Computed values

[r²SCAN] K5SiO4(OH) (C2/m): electron band mass = 0.53 m_0
[r²SCAN] cubic Y6Cu23 (Fm-3m, #225): volume = 15.1 Å^3/atom
[r²SCAN+rVV10] rhombohedral PuH2Br (R-3m, #166): exfoliation energy per unit area = 15.6 meV/Å^2, exfoliation energy E_exf = 25 meV per atom, single-layer ionization energy (IE) = 5.59 eV
[r²SCAN+U] rhombohedral CsK2UF6 (R3, #146): minimum U–F interatomic distance = 2.33 Å, minimum K–F interatomic distance = 2.57 Å, minimum Cs–F interatomic distance = 2.93 Å
[r²SCAN+rVV10] orthorhombic digallium tetrachloride (Pnna, #52): per-axis rms displacement of Ga atoms from equilibrium at 0 K = 0.062 Å, per-axis rms displacement of Cl atoms from equilibrium at 0 K = 0.070 Å
[HSE06] tetragonal CrSnRuO6 (P4_2nm, #102): theoretical electronic band gap = 1.12 eV
[r²SCAN+rVV10] germanium monosulfide (100) [Pnma]/aluminum antimonide (110) [F-43m]: ideal work of separation = 0.31 J/m^2, shortest interatomic distance across the interface = 2.32 Å, interface dipole potential = -0.73 eV
[PBEsol] rhombohedral HgZn6S7 (R3m, #160): volume = 20.0 Å^3/atom
[PBEsol] BaPbNCl (Pmm2), at 3 GPa: D(E) averaged from about 0.2 eV below to about 0.2 eV above E_F = 0.239 states/eV per atom, ⟨v_F⟩ = 4.512 10⁵ m/s
[revPBE] orthorhombic Na2ZnSn2S6 (Fdd2, #43): enthalpy of formation = -0.69 eV per atom
[r²SCAN+U] monoclinic TlPuO(AsO4) (C2/c, #15): modulus of the Pu atomic spin moment with SO coupling = 3.32 μB, total spin moment (SOC included) = 3.85 μB per formula unit
[r²SCAN] α-lithium aluminum hexafluoride: spontaneous polarization = 0.0 μC cm⁻², barrier height for polarisation switching, upper bound = 10.5 meV per atom, upper bound to the double-well depth of the polar distortion = 10.5 meV per atom, E_nonpolar − E_polar = 10.5 meV per atom
[r²SCAN+U+rVV10] TlMoHBr6 (C2): ⟨V_Bader⟩(Tl) = 26.3 Å³, ⟨V_Bader⟩(Mo) = 15.0 Å³, ⟨V_Bader⟩(H) = 3.5 Å³, ⟨V_Bader⟩(Br) = 36.6 Å³
[r²SCAN+U+rVV10] monoclinic CrHI4 (C2/c, #15): mean atomic spin moment of chromium including its induced spin density = 3 μB
[HSE06 with spin–orbit coupling] pyrostilpnite (silver orthothioantimonite), electrons: (S²σ/τ)_max at T = 300 K = 16 ×10¹⁰ W/(m K² s), (S²σ/τ)_max at T = 600 K = 36 ×10¹⁰ W/(m K² s), (S²σ/τ)_max at T = 900 K = 45 ×10¹⁰ W/(m K² s)
[r²SCAN] Sr2Ag4SbAs3 (P-4m2): reflection dip wavelength λ_dip = 600 nm, reflectance at the dip minimum = 31 %
[r²SCAN+U+rVV10] monoclinic manganese perrhenate (C2/m, #12): bulk modulus = 23 GPa
[r²SCAN+rVV10] NaCl-type erbium monoantimonide: shear modulus = 44.1 GPa, modulus of elasticity = 109 GPa, Poisson's coefficient ν = 0.24, ρ_calc = 8.43 g cm⁻³, inverse volume compressibility = 69.1 GPa, universal anisotropy index A^U = 1.1
[PBEsol with spin–orbit coupling] InSnSb (P3m1): relative increase in electrical resistivity with temperature at 300 K = 0.34 % per K, volume resistivity at 77 K = 4.2 micro-ohm cm, electrical resistivity ρ at 300 K of a 8 nm wire oriented along the most favourable of the three axes = 37 micro-ohm cm, current-weighted MFP at 300 K = 8.1 nm, Drude momentum relaxation time at 300 K = 6.4 fs, electron thermal conductivity k_e at 300 K (WF law) = 39 W m⁻¹ K⁻¹
[r²SCAN+rVV10] In0.57Al0.3Zr0.13O1.57 glass (remark: a learned potential made the glass): density d = 5.71 g cm⁻³
[r²SCAN] orthorhombic NbCrNi6 (Pmm2, #25): ⟨V_Bader⟩(Nb) = 12.2 Å³, ⟨V_Bader⟩(Cr) = 9.9 Å³, ⟨V_Bader⟩(Ni) = 11.7 Å³
[r²SCAN] tetragonal Tb5Ga3 (I4/mcm, #140): enthalpy of formation = -0.59 eV per atom
[r²SCAN+rVV10] CoPSe (P213), (001) surface, 13.8 Å film: surface EA = 4.86 eV
[r²SCAN with HSE06 band edges] delafossite copper(I) aluminate (R-3m, #166), O-site C: zero-phonon line for hole capture in charge state -1 = 1.85 eV, structural relaxation energy after a defect of charge -1 captures a hole = 0.56 eV, mean phonon energy E_ph for capture of a hole by the -1 charge state = 67 meV, Huang–Rhys factor S (lower bound, hole capture, q = -1) = 8.4, classical barrier for nonradiative hole capture in charge state -1 = 0.74 eV, luminescence band maximum for radiative capture of a hole by the defect with charge -1 = 1.29 eV
[r²SCAN+U] trigonal CsNp(PO4)2 (P-3, #147): EFG V_zz (Cs) = 8.75 ×10²¹ V/m², Cs quadrupolar asymmetry parameter η_Q = 0.00, size of the Cs NMR quadrupolar coupling C_Q = 0.726 MHz, position of the highest-frequency peak in the cesium NQR spectrum = 0.155 MHz, EFG V_zz (P) = -5.07 ×10²¹ V/m², P quadrupolar asymmetry parameter η_Q = 0.00
[HSE06+BSE] rhombohedral ordered In0.2Al0.8N (R-3m, #166): binding energy E_bind of the lowest momentum-direct exciton = 0.287 eV, real part of the complex refractive index at 589 nm with excitonic effects = 2.403
[r²SCAN+U] monoclinic K2CeInCl8 (P2/m, #10): magnetization = 0.030 T
[PBEsol] 4H hexagonal perovskite BaCrO3 (remark: not the ground state): D(E) averaged from about 0.4 eV below to about 0.4 eV above E_F = 0.441 states/eV per atom, degree of spin polarisation around E_F = 88.66 %, maximum spin magnetic moment on a single atom = 1.677 μB
[PBEsol] Ga4AlAs5 (I-4) (remark: doubtful): ⟨ε_∞⟩ = 12.85, n_∞ (orientational average) = 3.585
[r²SCAN+rVV10] monoclinic MgCd5Cl12 (C2/m, #12): volume = 24.2 Å^3/atom
[r²SCAN] tetragonal Cu2MnHfS4 (I-42m, #121): per-axis rms displacement of Cu atoms from equilibrium at 0 K = 0.058 Å, per-axis rms displacement of Mn atoms from equilibrium at 0 K = 0.053 Å, per-axis rms displacement of Hf atoms from equilibrium at 0 K = 0.036 Å, per-axis rms displacement of S atoms from equilibrium at 0 K = 0.053 Å
[r²SCAN] cubic NdMgNi4 (F-43m, #216): second-largest principal plasma energy ħω_p as a fraction of the largest = 1, solar absorptance α_s (flat surface) = 38 %, luminous transmittance in daylight (10 nm film) = 28 %, plasmonic figure of merit −ε′/ε″ at 800 nm = 0.17, reflectance (800 nm) = 63 %, ΔR between polarizations at 800 nm = 0 points